La3Cu3Sb4 [I-43d], Sn on Sb's site; r2SCAN with HSE06 band edges; trap level E$_{t}$ − E$_{v}$ (0/-) 0.02 eV; trap depth E$_{c}$ − E$_{t}$ (0/-) 0.51 eV
Sc3AgZn2 [P4/mmm], (100) surface, ending in half a plane of AgZn2 over 3 Sc; DFT-r2SCAN; outward shift δz of outer Ag atoms with respect to mid-slab -0.01 Å; outward shift δz of outer Zn atoms with respect to mid-slab -0.07 Å
Sn2GeSe3 [Immm], 119Sn Mössbauer spectrum; r2SCAN+rVV10; Sn Mössbauer shift δ (w.r.t. CaSnO$_{3}$ or SnO$_{2}$) 3.64 mm/s; quadrupole splitting ΔE$_{Q}$ of Sn 0.11 mm/s; V$_{zz}$(Sn) -1.27 ×10²¹ V/m²
InAl$_{3}$P$_{2}$SbAs [Cm], biaxial ε$_{∥}$ = +1%, (100) plane; MN12-SX; calculated minimum direct energy gap 1.299 eV
LaPd$_{9}$Zn$_{3}$ [C2/m]; DFT-r2SCAN; per-atom electron population of the occupied La(5d) states 2.0; La 5d-band center vs. E$_{F}$ (occupied states) -2.85 eV; per-atom electron population of the occupied La(4f) states 0.2; La 4f-band center vs. E$_{F}$ (occupied states) -2.14 eV; per-atom electron population of the occupied Pd(4d) states 9.4; Pd 4d-band center vs. E$_{F}$ (occupied states) -2.60 eV
SrCaCu$_{2}$F$_{8}$ [I$\bar{4}$], calculated at 300 K; DFT-r2SCAN; percentage ratio of third-order to harmonic forces under classical thermal sampling 23; four-phonon percentage of the total scattering rate of heat-carrying phonons 16; coherence contribution to lattice thermal conductivity in percent 32
ilmenite-type CuVO3 [R-3], C on O's site, in the growth that favours it most; r2SCAN with HSE06 band edges; ΔE$_{f}$(q = -1) with the Fermi energy at the VBM 5.99 eV; ΔE$_{f}$(q = -2) with the Fermi energy at the VBM 6.97 eV
FeCo$_{2}$Pt$_{4}$Ni [P2/m], biaxial ε$_{∥}$ = -0.5%, (100) plane; PBEsol+DMFT; max. long-lived d moment (PM state) 2.612 μ_B; max. instantaneous d moment 2.845 μ_B